Calculated properties

CrO2(100)/VN(100) junction by r2SCAN+rVV10 → minimum atom–atom distance between film and substrate 1.81 angstrom, contact potential Vc 2.69 eV
TaAs(001)/TiC(100) junction by r2SCAN+rVV10 → minimum atom–atom distance between film and substrate 2.13 angstrom, contact potential Vc -0.146 eV
Mg(0001)/CaTiO3(001) junction by r2SCAN+rVV10 → minimum atom–atom distance between film and substrate 1.97 angstrom, interface dipole 0.222 eV
ScB2(0001)/hexagonal CdSe(10-10) junction by r2SCAN+rVV10 → minimum atom–atom distance between film and substrate 2.70 angstrom, interface dipole -0.33 eV
Bi2Se3(0001)/SiO2(110) [I-42d] junction by r2SCAN+rVV10 → minimum atom–atom distance between film and substrate 2.06 angstrom
LaRh2(100)/Y3TaO7(010) junction by r2SCAN+rVV10 → minimum atom–atom distance between film and substrate 2.36 angstrom, interface dipole 0.0591 eV
InAs(100)/MgGeAs2(001) junction by r2SCAN+rVV10 → d_min across the interface 2.44 angstrom
BaAu2P4(001)/MgSe(100) junction by r2SCAN+rVV10 → minimum atom–atom distance between film and substrate 2.44 angstrom
Cmcm Pd3Te2(010) on R-3m LiPb(11-20), fit 3 by r2SCAN+rVV10 → minimum atom–atom distance between film and substrate 2.57 angstrom, contact potential Vc 0.940 eV
TaNi2(110)/AlP(110) junction by r2SCAN+rVV10 → minimum atom–atom distance between film and substrate 2.31 angstrom, interface dipole 0.18 eV
RuAl(110)/Gd3Ga5O12(110) junction by r2SCAN+rVV10 → minimum atom–atom distance between film and substrate 1.80 angstrom, interface dipole 1.92 eV
Fm-3m MgO(100) on P4mm PbTiO3(210) by r2SCAN+rVV10 → minimum atom–atom distance between film and substrate 1.98 angstrom, interface dipole -0.895 eV
NiS(02-21)/K2SnCl6(110) junction by r2SCAN+rVV10 → minimum atom–atom distance between film and substrate 2.36 angstrom, interface dipole 0.52 eV
I4/mmm HfH2(101) on P-1 CaGe2O5(100) by r2SCAN+rVV10 → minimum atom–atom distance between film and substrate 2.09 angstrom, interface dipole -1.86 eV
Sn(110)/Rb2O(111) junction by r2SCAN+rVV10 → minimum atom–atom distance between film and substrate 3.83 angstrom, interface dipole 2.90 eV
ZnGa2O4(100)/Co3O4(100) junction by r2SCAN+rVV10 → minimum atom–atom distance between film and substrate 1.90 angstrom